Simulation summary

Task: estimate the r2SCAN result for CaB$_{6}$O$_{10}$ in P2$_{1}$/c (at 600 K).
Answer: frequency ω at which the normalized cumulative κ$_{L}$ reaches 50% 65 cm^-1 and frequency ω at which the normalized cumulative κ$_{L}$ reaches 90% 662 cm^-1

Task: estimate the r2SCAN result for copper ruthenium fluoride (CuRuF$_{6}$) in P-1 (at 600 K).
Answer: frequency ω at which the normalized cumulative κ$_{L}$ reaches 50% 61 cm^-1 and frequency ω at which the normalized cumulative κ$_{L}$ reaches 90% 208 cm^-1

Q: What does r2SCAN+U give for V$_{2}$O$_{3}$F in Cmcm (at 300 K)?
A: The frequency ω at which the normalized cumulative κ$_{L}$ reaches 50% is 102 cm^-1 and the frequency ω at which the normalized cumulative κ$_{L}$ reaches 90% is 274 cm^-1.

Q: What does r2SCAN+U give for alpha-NiMoO$_{4}$ (at 600 K)?
A: The frequency ω at which the normalized cumulative κ$_{L}$ reaches 50% is 66 cm^-1 and the frequency ω at which the normalized cumulative κ$_{L}$ reaches 90% is 231 cm^-1.

Task: estimate the r2SCAN+U result for SrCo$_{3}$(P$_{2}$O$_{7}$)$_{2}$ in P2$_{1}$/c (at 300 K).
Answer: frequency ω at which the normalized cumulative κ$_{L}$ reaches 50% 60 cm^-1 and frequency ω at which the normalized cumulative κ$_{L}$ reaches 90% 164 cm^-1

Q: What does r2SCAN give for Li$_{2}$PdP$_{2}$O$_{7}$ in Imma (at 600 K)?
A: The frequency ω at which the normalized cumulative κ$_{L}$ reaches 50% is 57 cm^-1 and the frequency ω at which the normalized cumulative κ$_{L}$ reaches 90% is 237 cm^-1.

Q: What does r2SCAN+rVV10 give for strontium zinc arsenide (Sr$_{2}$ZnAs$_{2}$) in Ibam (at 300 K)?
A: The frequency ω at which the normalized cumulative κ$_{L}$ reaches 50% is 45 cm^-1 and the frequency ω at which the normalized cumulative κ$_{L}$ reaches 90% is 124 cm^-1.

Q: What does r2SCAN+U give for magnesium manganese tin oxide (MgMn$_{2}$SnO$_{6}$) in R3 (at 300 K)?
A: The frequency ω at which the normalized cumulative κ$_{L}$ reaches 50% is 70 cm^-1 and the frequency ω at which the normalized cumulative κ$_{L}$ reaches 90% is 159 cm^-1.

Task: estimate the r2SCAN result for Sr2Cu(BO3)2 in P21/c (at 600 K).
Answer: frequency ω at which the normalized cumulative κ$_{L}$ reaches 50% 53 cm^-1 and frequency ω at which the normalized cumulative κ$_{L}$ reaches 90% 164 cm^-1

Q: What does r2SCAN+rVV10 give for AlIrBr6 in C2 (at 600 K)?
A: The frequency ω at which the normalized cumulative κ$_{L}$ reaches 50% is 37 cm^-1 and the frequency ω at which the normalized cumulative κ$_{L}$ reaches 90% is 80 cm^-1.

Q: What does r2SCAN+rVV10 give for SmSI in R-3m (at 600 K)?
A: The frequency ω at which the normalized cumulative κ$_{L}$ reaches 50% is 36 cm^-1 and the frequency ω at which the normalized cumulative κ$_{L}$ reaches 90% is 95 cm^-1.

Task: estimate the r2SCAN+rVV10 result for hafnium titanium sulfide (HfTiS$_{4}$) in C2/m (at 300 K).
Answer: frequency ω at which the normalized cumulative κ$_{L}$ reaches 50% 41 cm^-1 and frequency ω at which the normalized cumulative κ$_{L}$ reaches 90% 128 cm^-1

Q: What does r2SCAN+rVV10 give for Rb2ZnGeSe4 in I-42m (at 300 K)?
A: The frequency ω at which the normalized cumulative κ$_{L}$ reaches 50% is 43 cm^-1 and the frequency ω at which the normalized cumulative κ$_{L}$ reaches 90% is 122 cm^-1.

Task: estimate the r2SCAN result for Li$_{6}$TeO$_{6}$ in R-3 (at 300 K).
Answer: frequency ω at which the normalized cumulative κ$_{L}$ reaches 50% 64 cm^-1 and frequency ω at which the normalized cumulative κ$_{L}$ reaches 90% 235 cm^-1

Q: What does r2SCAN+rVV10 give for Ge$_{2}$SbS$_{3}$ in P2$_{1}$/m (at 300 K)?
A: The frequency ω at which the normalized cumulative κ$_{L}$ reaches 50% is 49 cm^-1 and the frequency ω at which the normalized cumulative κ$_{L}$ reaches 90% is 125 cm^-1.

Task: estimate the r2SCAN result for ZnGa$_{2}$Se$_{3}$S in P1 (at 300 K).
Answer: frequency ω at which the normalized cumulative κ$_{L}$ reaches 50% 42 cm^-1 and frequency ω at which the normalized cumulative κ$_{L}$ reaches 90% 72 cm^-1

Task: estimate the r2SCAN+rVV10 result for Ba2Sr2As2O in I4/mmm (at 300 K).
Answer: frequency ω at which the normalized cumulative κ$_{L}$ reaches 50% 36 cm^-1 and frequency ω at which the normalized cumulative κ$_{L}$ reaches 90% 184 cm^-1

Q: What does r2SCAN+rVV10 give for CsCoScSe3 in Cmcm (at 300 K)?
A: The frequency ω at which the normalized cumulative κ$_{L}$ reaches 50% is 51 cm^-1 and the frequency ω at which the normalized cumulative κ$_{L}$ reaches 90% is 157 cm^-1.

Q: What does r2SCAN give for Li4Al3Ge3O12I in P-43n (at 300 K)?
A: The frequency ω at which the normalized cumulative κ$_{L}$ reaches 50% is 36 cm^-1 and the frequency ω at which the normalized cumulative κ$_{L}$ reaches 90% is 121 cm^-1.

Q: What does r2SCAN+U give for SrNi2TeO6 in R3 (at 300 K)?
A: The frequency ω at which the normalized cumulative κ$_{L}$ reaches 50% is 49 cm^-1 and the frequency ω at which the normalized cumulative κ$_{L}$ reaches 90% is 126 cm^-1.

Q: What does r2SCAN give for MAB phase Mn2AlB2 in Cmmm (at 300 K)?
A: The frequency ω at which the normalized cumulative κ$_{L}$ reaches 50% is 149 cm^-1 and the frequency ω at which the normalized cumulative κ$_{L}$ reaches 90% is 234 cm^-1.

Task: estimate the r2SCAN+U result for calcium iron oxide (Ca$_{2}$Fe$_{2}$O$_{7}$) in Imma (at 300 K).
Answer: frequency ω at which the normalized cumulative κ$_{L}$ reaches 50% 78 cm^-1 and frequency ω at which the normalized cumulative κ$_{L}$ reaches 90% 302 cm^-1

Q: What does r2SCAN+rVV10 give for sodium lanthanum selenide (NaLaSe$_{2}$) in R-3m (at 300 K)?
A: The frequency ω at which the normalized cumulative κ$_{L}$ reaches 50% is 63 cm^-1 and the frequency ω at which the normalized cumulative κ$_{L}$ reaches 90% is 124 cm^-1.

Q: What does r2SCAN give for Cd$_{2}$Ge$_{2}$AsP$_{3}$ in C2 (at 300 K)?
A: The frequency ω at which the normalized cumulative κ$_{L}$ reaches 50% is 34 cm^-1 and the frequency ω at which the normalized cumulative κ$_{L}$ reaches 90% is 78 cm^-1.

Q: What does r2SCAN+rVV10 give for ThP$_{2}$S$_{6}$ in P4$_{2}$/m (at 600 K)?
A: The frequency ω at which the normalized cumulative κ$_{L}$ reaches 50% is 28 cm^-1 and the frequency ω at which the normalized cumulative κ$_{L}$ reaches 90% is 69 cm^-1.

Q: What does r2SCAN give for SrVTeO6 in P312 (at 600 K)?
A: The frequency ω at which the normalized cumulative κ$_{L}$ reaches 50% is 67 cm^-1 and the frequency ω at which the normalized cumulative κ$_{L}$ reaches 90% is 250 cm^-1.

Q: What does r2SCAN+rVV10 give for strontium magnesium arsenide (SrMg$_{2}$As$_{2}$) in P-3m1 (at 600 K)?
A: The frequency ω at which the normalized cumulative κ$_{L}$ reaches 50% is 74 cm^-1 and the frequency ω at which the normalized cumulative κ$_{L}$ reaches 90% is 123 cm^-1.

Task: estimate the r2SCAN result for barium cerium platinum oxide (Ba$_{2}$CePtO$_{6}$) in Fm-3m (at 300 K).
Answer: frequency ω at which the normalized cumulative κ$_{L}$ reaches 50% 81 cm^-1 and frequency ω at which the normalized cumulative κ$_{L}$ reaches 90% 258 cm^-1

Task: estimate the r2SCAN result for scandium chromium sulfide (ScCrS$_{3}$) in R-3 (at 300 K).
Answer: frequency ω at which the normalized cumulative κ$_{L}$ reaches 50% 74 cm^-1 and frequency ω at which the normalized cumulative κ$_{L}$ reaches 90% 191 cm^-1

Task: estimate the r2SCAN result for Y6UO12 in R-3 (at 600 K).
Answer: frequency ω at which the normalized cumulative κ$_{L}$ reaches 50% 60 cm^-1 and frequency ω at which the normalized cumulative κ$_{L}$ reaches 90% 225 cm^-1

Q: What does r2SCAN+rVV10 give for W$_{3}$MoSe$_{4}$S$_{4}$ in P-6m2 (at 600 K)?
A: The frequency ω at which the normalized cumulative κ$_{L}$ reaches 50% is 93 cm^-1 and the frequency ω at which the normalized cumulative κ$_{L}$ reaches 90% is 134 cm^-1.

Task: estimate the r2SCAN+rVV10 result for Ba$_{2}$Ag$_{2}$AsP in P-6m2 (at 300 K).
Answer: frequency ω at which the normalized cumulative κ$_{L}$ reaches 50% 50 cm^-1 and frequency ω at which the normalized cumulative κ$_{L}$ reaches 90% 94 cm^-1